DFT results

At the DFT (r2SCAN) level, MgInAlF6 (P312) (at 300 K) shows a third-order anharmonic force in classically sampled thermal configurations as a percent of the harmonic force of 17, a percentage contribution of four-phonon processes to the scattering of heat-carrying phonons of 27 and a percentage of lattice thermal conductivity from wave-like tunnelling of 23.
At the r2SCAN+U level, tetragonal Rb2V3O8 (#100) (evaluated at temperature T = 300 K) shows a third-order anharmonic force in classically sampled thermal configurations as a percent of the harmonic force of 16, a percentage contribution of four-phonon processes to the scattering of heat-carrying phonons of 25 and a percentage of lattice thermal conductivity from wave-like tunnelling of 51.
According to DFT (r2SCAN), trigonal Zn2SeS (#156) (evaluated at temperature T = 300 K) has a third-order anharmonic force in classically sampled thermal configurations as a percent of the harmonic force of 21, a percentage contribution of four-phonon processes to the scattering of heat-carrying phonons of 14 and a percentage of lattice thermal conductivity from wave-like tunnelling of 0.00.
According to DFT (r2SCAN), orthorhombic CuZrTiO5 (#19) (evaluated at temperature T = 300 K) has a third-order anharmonic force in classically sampled thermal configurations as a percent of the harmonic force of 15, a percentage contribution of four-phonon processes to the scattering of heat-carrying phonons of 6 and a percentage of lattice thermal conductivity from wave-like tunnelling of 23.
According to DFT (r2SCAN), K3PuO4(OH)2·2H2O (P21/c) (at 300 K) has a third-order anharmonic force in classically sampled thermal configurations as a percent of the harmonic force of 19.
According to DFT (r2SCAN), MgAl2GeN4 (I-42m) (at 600 K) has a third-order anharmonic force in classically sampled thermal configurations as a percent of the harmonic force of 19, a percentage contribution of four-phonon processes to the scattering of heat-carrying phonons of 4 and a percentage of lattice thermal conductivity from wave-like tunnelling of 1.
According to DFT (r2SCAN), tetragonal Zn2SnSiAs4 (#82) (evaluated at temperature T = 600 K) has a third-order anharmonic force in classically sampled thermal configurations as a percent of the harmonic force of 24, a percentage contribution of four-phonon processes to the scattering of heat-carrying phonons of 16 and a percentage of lattice thermal conductivity from wave-like tunnelling of 2.
At the DFT (r2SCAN) level, Ca2PtO4 (Pbam) (at 600 K) shows a third-order anharmonic force in classically sampled thermal configurations as a percent of the harmonic force of 22, a percentage contribution of four-phonon processes to the scattering of heat-carrying phonons of 13 and a percentage of lattice thermal conductivity from wave-like tunnelling of 6.
According to DFT (r2SCAN), rhombohedral Ca4PdO6 (#167) (evaluated at temperature T = 300 K) has a third-order anharmonic force in classically sampled thermal configurations as a percent of the harmonic force of 15, a percentage contribution of four-phonon processes to the scattering of heat-carrying phonons of 10 and a percentage of lattice thermal conductivity from wave-like tunnelling of 14.
According to r2SCAN+rVV10, orthorhombic BaSeS3 (#62) (evaluated at temperature T = 600 K) has a third-order anharmonic force in classically sampled thermal configurations as a percent of the harmonic force of 27, a percentage contribution of four-phonon processes to the scattering of heat-carrying phonons of 14 and a percentage of lattice thermal conductivity from wave-like tunnelling of 27.
According to DFT (r2SCAN), trigonal EuGa2Si2O8 (#147) (evaluated at temperature T = 600 K) has a third-order anharmonic force in classically sampled thermal configurations as a percent of the harmonic force of 21, a percentage contribution of four-phonon processes to the scattering of heat-carrying phonons of 27 and a percentage of lattice thermal conductivity from wave-like tunnelling of 27.
At the DFT (r2SCAN) level, Ho2O2(SO4) (C2/c) (at 600 K) shows a third-order anharmonic force in classically sampled thermal configurations as a percent of the harmonic force of 18, a percentage contribution of four-phonon processes to the scattering of heat-carrying phonons of 16 and a percentage of lattice thermal conductivity from wave-like tunnelling of 21.
At the DFT (r2SCAN) level, breyite (CaSiO3) (evaluated at temperature T = 300 K) shows a third-order anharmonic force in classically sampled thermal configurations as a percent of the harmonic force of 14, a percentage contribution of four-phonon processes to the scattering of heat-carrying phonons of 7 and a percentage of lattice thermal conductivity from wave-like tunnelling of 17.
At the r2SCAN+U level, hexagonal Zn2Mn3O8 (#186) (evaluated at temperature T = 300 K) shows a third-order anharmonic force in classically sampled thermal configurations as a percent of the harmonic force of 14, a percentage contribution of four-phonon processes to the scattering of heat-carrying phonons of 4 and a percentage of lattice thermal conductivity from wave-like tunnelling of 3.
At the r2SCAN+U level, monoclinic MnOF (#12) (evaluated at temperature T = 600 K) shows a third-order anharmonic force in classically sampled thermal configurations as a percent of the harmonic force of 22, a percentage contribution of four-phonon processes to the scattering of heat-carrying phonons of 19 and a percentage of lattice thermal conductivity from wave-like tunnelling of 7.
According to DFT (r2SCAN), monoclinic CaPO3 (#14) (evaluated at temperature T = 600 K) has a third-order anharmonic force in classically sampled thermal configurations as a percent of the harmonic force of 21, a percentage contribution of four-phonon processes to the scattering of heat-carrying phonons of 21 and a percentage of lattice thermal conductivity from wave-like tunnelling of 21.
At the DFT (r2SCAN) level, orthorhombic YNiSi (#62) (evaluated at temperature T = 300 K) shows a third-order anharmonic force in classically sampled thermal configurations as a percent of the harmonic force of 17, a percentage contribution of four-phonon processes to the scattering of heat-carrying phonons of 9 and a percentage of lattice thermal conductivity from wave-like tunnelling of 4.
According to r2SCAN+rVV10, rhombohedral MnPSe3 (#148) (evaluated at temperature T = 600 K) has a third-order anharmonic force in classically sampled thermal configurations as a percent of the harmonic force of 24, a percentage contribution of four-phonon processes to the scattering of heat-carrying phonons of 13 and a percentage of lattice thermal conductivity from wave-like tunnelling of 12.
According to r2SCAN+U, orthorhombic Ba4FeTaO8 (#65) (evaluated at temperature T = 600 K) has a third-order anharmonic force in classically sampled thermal configurations as a percent of the harmonic force of 22, a percentage contribution of four-phonon processes to the scattering of heat-carrying phonons of 13 and a percentage of lattice thermal conductivity from wave-like tunnelling of 21.
At the DFT (r2SCAN) level, orthorhombic OsSb2 (#58) (evaluated at temperature T = 600 K) shows a third-order anharmonic force in classically sampled thermal configurations as a percent of the harmonic force of 18, a percentage contribution of four-phonon processes to the scattering of heat-carrying phonons of 10 and a percentage of lattice thermal conductivity from wave-like tunnelling of 1.
At the r2SCAN+U level, rhombohedral ZnMn(CO3)2 (#148) (evaluated at temperature T = 600 K) shows a third-order anharmonic force in classically sampled thermal configurations as a percent of the harmonic force of 17, a percentage contribution of four-phonon processes to the scattering of heat-carrying phonons of 17 and a percentage of lattice thermal conductivity from wave-like tunnelling of 19.
According to r2SCAN+U, rhombohedral CoSn(BO3)2 (#148) (evaluated at temperature T = 600 K) has a third-order anharmonic force in classically sampled thermal configurations as a percent of the harmonic force of 18, a percentage contribution of four-phonon processes to the scattering of heat-carrying phonons of 8 and a percentage of lattice thermal conductivity from wave-like tunnelling of 5.
According to DFT (r2SCAN), L12 TaIr3 (Pm-3m) (at 600 K) has a third-order anharmonic force in classically sampled thermal configurations as a percent of the harmonic force of 17, a percentage contribution of four-phonon processes to the scattering of heat-carrying phonons of 37 and a percentage of lattice thermal conductivity from wave-like tunnelling of 1.
At the DFT (r2SCAN) level, In3GaO6 (R-3) (at 600 K) shows a third-order anharmonic force in classically sampled thermal configurations as a percent of the harmonic force of 21, a percentage contribution of four-phonon processes to the scattering of heat-carrying phonons of 6 and a percentage of lattice thermal conductivity from wave-like tunnelling of 15.